Simulation summary

Calculations on Hg3Ge3Si5O17 (C2) with r2SCAN yield a unit-cell volume of 1832 Å³ and a number of formula units Z of 4.

With r²SCAN+rVV10, we obtain for C6H8N3O9PPb (P-1) a volume of the conventional unit cell of 590.8 Å³ and a number of formula units Z of 2.

Calculations on Al(NH3)2I3 (C2/m) with r²SCAN+rVV10 yield a unit cell volume of 409.9 Å³ and a number of atoms in the cell of 24.

Calculations on CaMgAg5 (I-4m2) with r2SCAN yield a cell volume (14 atoms) of 276.8 Å³.